We ran r2SCAN meta-GGA on tetragonal Cu1 Na1 O1 (I4/mmm) and found that its cell volume V (24 atoms) is 357.1 Å³.
When SrAlF6 (Fm-3m) is calculated with r2SCAN meta-GGA, the cell volume is 595.0 Å³, the number of formula units Z is 4 and the volume per atom is 18.59 Å³.
We ran HSE06 hybrid DFT on rhombohedral F6 Li2 Sn1 (R3) and found that its volume of the unit cell (hexagonal axes) is 328.1 Å³ and its number of atoms in the cell is 27.
When rhombohedral Al1 O1 Zr6 (R-3) is calculated with HSE06 hybrid DFT, the volume of the unit cell (hexagonal axes, Z = 3) is 474.1 Å³.
When Al2BAs3 (P3m1) is calculated with PET-OMat-S (machine-learned potential), the volume of the conventional unit cell (Z = 1) is 122.4 Å³.
When cubic Te1 Zn1 (F-43m) is calculated with CHGNet 0.3.0 (machine-learned potential), the unit cell volume (Z = 4) is 237.4 Å³ and the volume per atom is 29.67 Å³.
We ran SevenNet-l3i5 (machine-learned potential) on tetragonal C1 Cd4 F4 (I4/mmm) and found that its cell volume V is 257.2 Å³ and its number of formula units Z is 2.
We ran vdW-DF2 on Sb2O3 (Fd-3m) and found that its cell volume (80 atoms) is 1598 Å³.
We ran GGA-PBEsol on Li8LuScTi4Te13 (P3m1) and found that its volume of the conventional unit cell is 630.2 Å³, its number of atoms in the cell is 27 and its volume per atom is 23.34 Å³.
We ran HSE06+D3(BJ) on trigonal Hf1 S1 Se1 (P3m1) and found that its conventional cell volume (Z = 4) is 269.7 Å³.
We ran DFT-LDA on tetragonal Fe1 La2 O6 Sc1 (P4/mmm) and found that its cell volume V (10 atoms) is 116.3 Å³.
We ran GGA-PBEsol on Rb2CoF6 (Fm-3m) (remark: doubtful) and found that its conventional cell volume is 590.7 Å³ and its number of formula units Z is 4.
When orthorhombic As1 Ge1 Mg1 P1 (I212121) is calculated with r²SCAN+D3(BJ), the unit cell volume (16 atoms) is 367.1 Å³.
We ran r2SCAN meta-GGA on trigonal In3 O3 Sc1 (P-3m1) and found that its unit-cell volume (14 atoms) is 234.9 Å³ and its volume per atom is 16.78 Å³.
We ran GGA-PBE on rhombohedral Al1 Mg1 O4 Sc1 (R3m) and found that its unit cell volume (hexagonal axes) is 232.0 Å³ and its number of atoms in the cell is 21.
We ran GGA-PBEsol on triclinic Au1 Cl1 I2 K4 (P-1) and found that its volume of the conventional unit cell (Z = 2) is 611.7 Å³.
We ran r²SCAN+rVV10 on tetragonal Br1 H4 I3 Sr4 (P4mm) and found that its conventional cell volume is 297.1 Å³, its number of atoms in the cell is 12 and its volume per atom is 24.76 Å³.
When orthorhombic Al1 B1 Mg1 O5 Zn1 (Pbam) is calculated with r2SCAN meta-GGA, the conventional cell volume is 326.2 Å³ and the number of atoms in the cell is 36.
When rutile WO2 is calculated with r2SCAN meta-GGA, the unit cell volume is 66.58 Å³, the number of atoms in the cell is 6 and the volume per atom is 11.10 Å³.
We ran r²SCANh on tetragonal As1 Cu3 S4 (I-42m) and found that its volume of the unit cell (Z = 2) is 289.4 Å³.
When orthorhombic ordered Ta0.5Nb0.5As0.5P0.5 (Imm2) is calculated with PET-MAD-S 1.6 (machine-learned potential), the unit cell volume (8 atoms) is 133.2 Å³.
We ran r²SCAN+rVV10 on Mo5Ge3 (P63/mcm) and found that its unit-cell volume (16 atoms) is 241.6 Å³.
When rhombohedral In1 Sb1 Se1 Te2 (R3m) is calculated with PBE+D3(BJ), the unit cell volume (hexagonal axes) is 436.6 Å³ and the number of atoms in the cell is 15.
When orthorhombic Hf3 O1 Zn1 (Cmcm) is calculated with r2SCAN meta-GGA, the unit cell volume (20 atoms) is 322.0 Å³ and the volume per atom is 16.10 Å³.